[DFT-r2SCAN] ScNi4Li (space group F-43m), on the lattice of ScNi4Cu: density of states N(E) averaged over approximately EF ± 0.2 eV = 0.854 states/eV per atom
[DFT-HSE06] Mg2AlSi2 (magnesium aluminum silicide) (space group #71), +1.6% uniaxial strain along [010]: density of states N(E) averaged over approximately EF ± 0.2 eV = 0.297 states/eV per atom, E_strain = 2.111 meV per atom, uniaxial stress σ (positive in tension) = 2.306 GPa
[DFT-PBEsol] B19 TiPt (space group Pmma), -1% biaxial strain in the (100) plane: density of states N(E) averaged over approximately EF ± 0.2 eV = 0.947 states/eV per atom, average vF = 3.574 10⁵ m/s, E_strain = 3.929 meV per atom, ⟨σ∥⟩ (tension positive) = -3.971 GPa
[DFT-PBEsol] Ti-V compound TiV (space group #221) (remark: not the ground state; doubtful): density of states N(E) averaged over approximately EF ± 0.2 eV = 2.203 states/eV per atom, average vF = 3.166 10⁵ m/s
[DFT-PBEsol] GdNiO2 (gadolinium nickel oxide) (space group #166): density of states N(E) averaged over approximately EF ± 0.2 eV = 1.260 states/eV per atom, average vF = 1.061 10⁵ m/s, spin polarization near the Fermi level = 100 %, largest on-site spin moment = 6.741 μ_B
[DFT (LDA)] Fe3CoPt2 (space group P4/mmm): density of states N(E) averaged over approximately EF ± 0.2 eV = 1.025 states/eV per atom, spin polarization near the Fermi level = -50.81 %, largest on-site spin moment = 2.768 μ_B
[r2SCAN+rVV10] Sc-Ru-Co-Ga compound ScRu2CoGa4 (space group #166), (11-20) facet, 8.5 Å film: density of states N(E) averaged over approximately EF ± 0.2 eV = 0.662 states/eV per atom
[mBEEF] YZn2Ge2 (yttrium zinc germanide) (space group #63), (001) facet, 6.0 Å film: density of states N(E) averaged over approximately EF ± 0.2 eV = 0.555 states/eV per atom
[vdW-DF3-opt2] Pd-Au-Sn compound PdAu2Sn4 (space group #12), (010) facet, 4.2 Å film: density of states N(E) averaged over approximately EF ± 0.2 eV = 0.573 states/eV per atom
[WC] TiMoGe (titanium molybdenum germanide) (space group #25), on the lattice of TiNbGe: density of states N(E) averaged over approximately EF ± 0.2 eV = 0.571 states/eV per atom
[DFT (LDA)] ordered Cs0.5K0.5InPb (space group #99) (remark: doubtful): density of states N(E) averaged over approximately EF ± 0.2 eV = 0.171 states/eV per atom
[DFT (LDA)] phosphorus (space group #10): density of states N(E) averaged over approximately EF ± 0.2 eV = 0.042 states/eV per atom